monoclinic VSbO4Se (No. 4)
functional: r²SCAN+U+rVV10
E_form: -1.73 eV per atom

rhombohedral Rb4La3SbS8 (No. 166)
functional: r²SCAN+rVV10
E_form: -1.84 eV per atom

orthorhombic InAl2Bi3 intermetallic (No. 44)
functional: PET-OMat-S (machine-learned potential)
E_form: 0.09 eV per atom

orthorhombic Ba3Mg4Sn4 intermetallic (No. 71)
functional: r2SCAN meta-GGA
E_form: -0.62 eV per atom

tetragonal Pt2Si
functional: vdW-DF3-opt2
E_form: -0.68 eV per atom
measured: formation enthalpy -213.4 kJ/mol

orthorhombic BiGaO2(CO3) (No. 62)
functional: r2SCAN meta-GGA
E_form: -1.63 eV per atom

CaAg2US4 (Cm)
functional: r2SCAN meta-GGA
E_form: -1.32 eV per atom

Ti3VN4 (Pm-3m)
functional: r2SCAN meta-GGA
E_form: -1.80 eV per atom

orthorhombic NiAu5 intermetallic (No. 65)
functional: r2SCAN meta-GGA
E_form: 0.07 eV per atom

orthorhombic TaCo3 intermetallic (No. 59)
functional: MACE-MPA-0 (machine-learned potential)
E_form: -0.15 eV per atom

tetragonal Ta5B2P (No. 140)
functional: r2SCAN meta-GGA
E_form: -0.82 eV per atom

Sr3Co2Ge7 (Cmmm)
functional: r2SCAN meta-GGA
E_form: -0.31 eV per atom